PET-OMat-S (machine-learned potential) gives AgCu2Sb4 [R-3m] a volume of the unit cell (hexagonal axes, 21 atoms) of 482.5 Å³.